HgIn<sub>2</sub>TeSe<sub>3</sub> in Cm / HSE06 / volume of the conventional unit cell (Z = 2) 437.8 Å³
Sr2NiTeO6 in Fm-3m / r2SCAN+U / volume of the unit cell 496.4 Å³ / number of formula units Z 4
Bi<sub>6</sub>O<sub>8</sub>S in R-3 / r²SCAN / unit cell volume (hexagonal axes) 829.8 Å³ / number of atoms in the cell 45
Pb2Nb2O3(SeO3)4 in C2/c / r²SCAN / cell volume V 1448 Å³ / number of atoms in the cell 92 / volume per atom 15.74 Å³